## Ru2Si3 [P21/c]
r²SCAN results
magnetic moment per formula unit: 0.00 μB

## tetragonal Co2LuF8 [I-42m, tetragonal]
PBE+U results
net magnetic moment: 0.00 μB/formula unit